DFT results

Compound	Space group	Theory	Remark	Magnetic moment per formula unit [μB]
monoclinic NiFeSc2O6	P2_1/c, no. 14	PBE+U	-	0.00
trigonal MoGaSbSe5	P-3, no. 147	r2SCAN+rVV10	-	0.00
monoclinic Re2Dy3B10	P2/m, no. 10	DFT (PBE)	4f moments left out	0.00
HfTiTa2O8	C222	DFT (r2SCAN)	another spin order may be lower	1.26
ZnCaSi2O6 clinopyroxene	-	DFT (r2SCAN)	-	0.00
LiSc2O3	I41/amd	DFT (PBEsol)	-	0.00
tetragonal PdMn	P4/mmm, no. 123	DFT (LDA)	not the ground state	4.29
orthorhombic Sn16Ti8O47S	Amm2, no. 38	hybrid DFT (HSE06)	-	0.00
CoNi3Al3	Imm2	DFT (r2SCAN)	another spin order may be lower	1.56
orthorhombic InRuCa3P4	P2_12_12, no. 18	DFT (r2SCAN)	-	0.00
monoclinic LaAsO3	P2_1/m, no. 11	r2SCAN+rVV10	-	0.00
cubic Ga12CdCs4Sb6P4	I-43m, no. 217	DFT (r2SCAN)	-	0.00
trigonal Ni2SbTe	P-3m1, no. 164	DFT (r2SCAN)	-	0.00
PaCoSi3H	I4mm	DFT (r2SCAN)	-	0.00
tetragonal GaZn4Ti5	P4/mmm, no. 123	DFT (r2SCAN)	-	2.73
Sc3B2N4	Immm	DFT (r2SCAN)	-	0.00
triclinic Ir2Rh3Ni2	P-1, no. 2	DFT (r2SCAN)	-	1.94
trigonal Y2Si	P-31m, no. 162	DFT (r2SCAN)	the magnetic order is undecided	0.29
orthorhombic WCuO4	Cmmm, no. 65	r2SCAN+U	-	0.00
CuZnO2	P3m1	DFT (r2SCAN)	another spin order may be lower	0.99
orthorhombic Nb2Cr2PbO9	Cmc2_1, no. 36	PBE+U	another spin order may be lower	6.01
orthorhombic AlNaTe3	Pnma, no. 62	r2SCAN+rVV10	-	0.00
tetragonal AgHfSc4	P4/mmm, no. 123	DFT (r2SCAN)	-	0.00
BiI3-type DyI3	-	rev-vdW-DF2	4f moments left out	0.00
CaCu2MgN2	P-4m2	DFT (r2SCAN)	-	0.00
triclinic AuMnF6	P-1, no. 2	r2SCAN+U	-	0.00
W6Mo5Fe	P-1	DFT (r2SCAN)	-	0.00
orthorhombic Pd4Pr3Ge4	Immm, no. 71	DFT (r2SCAN)	4f moments left out	0.00
tetragonal Au3Pd12Co	P4/mmm, no. 123	DFT (r2SCAN)	-	5.36
NaBaBr3	Pnma	DFT (r2SCAN)	-	0.00
tetragonal MnNiI	P4/nmm, no. 129	r2SCAN+rVV10	-	0.00
monoclinic Cr3VNi2O8	Cm, no. 8	PBE+U	another spin order may be lower	0.99